Computed values

tetragonal Zr4MnBi2 (space group I4/mcm) (double counting: fixed, bands: pbesol, kelvin: 600) was studied in PBEsol+DMFT at 600 K with a fixed double counting, paramagnetic, where its band gap of the paramagnetic state from DMFT equals 0.0 eV, its m*/m_DFT from DMFT equals 1.30, its DMFT electronic specific heat coefficient per formula unit equals 27.4 mJ/(mol K²), its largest long-time local moment (z component, paramagnetic DMFT) equals 0.78 μ_B and its maximum instantaneous local moment along a single axis (DMFT) equals 2.23 μ_B.
Within DFT-r2SCAN, spinel ZnRh2O4 (evaluated at temperature T = 600 K) is found to have a median phonon MFP for thermal transport of 69 nm, a κ-weighted median phonon speed of 3.2 km s⁻¹ and a median phonon lifetime (heat-carrying modes) of 17 ps.
monoclinic Rb2Sb4O11 (space group C2/m) was studied in DFT-HSE06, where its calculated direct gap Eg^dir equals 3.91 eV, its calculated E_gap with SO coupling equals 3.87 eV and its calculated Eg^dir (with SOC) equals 3.91 eV.
Within DFT-r2SCAN, Ir3Te2Se4 (space group C2/m) is found to have a CIE L* of 75, a CIE a* of -1, a b* (CIELAB color) of -1 and a chroma C* of 1.
tetragonal TaNi6Ga (space group P4/mmm) was studied in DFT-PBEsol, where its lowest zone-center optical phonon frequency (negative if imaginary) equals 134.1 cm⁻¹.
Within DFT-r2SCAN, tetragonal TiCuSn (space group I4/mmm) is found to have an average net Bader charge per Ti atom of 1.24 e, an average net Bader charge per Cu atom of -0.36 e and an average net Bader charge per Sn atom of -0.89 e.
Within DFT-r2SCAN, trigonal Y2CF2 (space group P-3m1) is found to have a per-axis rms displacement of Y atoms from equilibrium at 0 K of 0.035 Å, a per-axis rms displacement of C atoms from equilibrium at 0 K of 0.058 Å and a per-axis rms displacement of F atoms from equilibrium at 0 K of 0.060 Å.
orthorhombic Ti2NbGe6 (space group C222) was studied in DFT-r2SCAN, where its average interband ε₂ between 800 and 2500 nm equals 31.
Within HSE06+BSE, tetragonal CsGaF4 (space group P4/mmm) is found to have an EB of the lowest-lying direct exciton of 1.491 eV, an energy of the lowest optically active exciton of 6.778 eV and an index of refraction at 589 nm (excitons included) of 1.561.
Within r2SCAN+U, triclinic YNp2O6 (space group P-1) is found to have a magnetization M of 0.56 μ_B/atom.
Within HSE06, as a correction to r2SCAN+rVV10, the (100) surface of rock-salt SrS (space group Fm-3m) is found to have a surface HSE06 ionization potential of 5.19 eV and an E_vac − E_CBM (HSE06, most stable face) of 1.84 eV.
Within Boltzmann equation in r2SCAN+rVV10, CsHgGaSe3 (space group C2/c) (temperature: 300) is found to have a Tr(κL)/3 at room temperature from DFT (r2SCAN) and the Boltzmann transport equation of 0.54 W/m-K, a smallest eigenvalue of the κL tensor at room temperature (r2SCAN-BTE) of 0.28 W/m-K, a κL,max/κL,min at room temperature (r2SCAN, BTE) of 2.33, a r2SCAN+vdW average phonon linewidth-to-frequency ratio at room temperature of 4.9 % and an off-diagonal share of the phonon thermal conductivity at room temperature (r2SCAN including dispersion interactions) of 34 %.
monoclinic Eu2MgReO6 (space group P21/c) was studied in DFT-r2SCAN, where its mean atoms-in-molecules (AIM) basin volume for Eu equals 15.8 Å³, its mean atoms-in-molecules (AIM) basin volume for Mg equals 4.4 Å³, its mean atoms-in-molecules (AIM) basin volume for Re equals 9.8 Å³ and its mean atoms-in-molecules (AIM) basin volume for O equals 12.5 Å³.
hexagonal Ti4SbN2S (space group P-6m2) was studied in MACE-MPA-0 (machine-learned potential), where its formation enthalpy equals -1.35 eV/atom.
Within DFT-r2SCAN, CuZnSb2 (space group P-3m1) is found to have a plasma energy ħω_p of 7.91 eV, a r.m.s. Fermi speed of 10.9 ×10⁵ m/s, an interconnect figure of merit ρλ of 9.13 ×10⁻¹⁶ Ω m², a minimum plasma frequency of 7.64 eV, a maximum Drude plasma frequency of 8.42 eV and a figure of merit ρλ along the optimal transport axis of 8.29 ×10⁻¹⁶ Ω m².
Within DFT-r2SCAN, rhombohedral Ba3Pd7Ga2 (space group R-3m) is found to have a worst-axis ρ0λ of 37.0 ×10⁻¹⁶ Ω m².